Calculated properties

## Ni5SnSb in P4/mmm
r²SCAN results
V/N: 14 A^3/atom

## GdOs2B2 in Fddd
r²SCAN results
absolute local spin moment on Gd including SOC: 6.97 Bohr magnetons
total spin moment (SOC included): 6.95 μB per formula unit

## Cs2CaH4 in I4/mmm
r²SCAN results
main component Vzz of the EFG tensor at Cs: -0.194 ×10²¹ V/m²
asymmetry parameter of the electric field gradient at Cs: 0.00
magnitude of the Cs quadrupole coupling constant: 0.016 MHz
highest nuclear quadrupole resonance frequency of cesium: 0.003 MHz
main component Vzz of the EFG tensor at Ca: -0.94 ×10²¹ V/m²
asymmetry parameter of the electric field gradient at Ca: 0.00

## MgZn2Se3 in Cc, Zn on Se's site, site 4a at 0.37 0.24 0.63
HSE results
remark: further charges may be stable
(2+/+) CTL above the VBM: 1.62 eV
(2+/+) CTL below the CBM: 1.17 eV
(+/0) CTL above the VBM: 1.71 eV
donor ionization energy (+/0): 1.07 eV
acceptor ionization energy (0/-): 2.56 eV
(0/-) CTL below the CBM: 0.22 eV

## SrMg3Pt2 in C2/m
r²SCAN results
PDOS(EF) of strontium 4d orbitals per eV per atom of Sr: 0.37
PDOS(EF) of platinum 5d orbitals per eV per atom of Pt: 0.13

## AgTeS in P1
r2SCAN+rVV10 results
mean Bader atomic volume of silver: 20.4 Å³
mean Bader atomic volume of tellurium: 27.9 Å³
mean Bader atomic volume of sulfur: 24.1 Å³

## PtTeSe4 in C2/m
r2SCAN+rVV10 results
energy above the convex hull: 63 meV atom⁻¹
crystal binding energy relative to isolated atoms: 3.40 eV atom⁻¹
mass per unit volume: 7.15 g/cm^3
SOC-corrected formation energy: -0.155 eV atom⁻¹

## Ca2BiO2(AsO4) in Cmc21
r²SCAN results
remark: signs depend on the cell's orientation
electronic contribution to the Pockels coefficient r13: 0.26 pm/V
electronic contribution to the Pockels coefficient r23: 0.12 pm/V
electronic contribution to the Pockels coefficient r51: 0.22 pm/V
electronic contribution to the Pockels coefficient r33: -0.23 pm/V
electronic contribution to the Pockels coefficient r42: 0.10 pm/V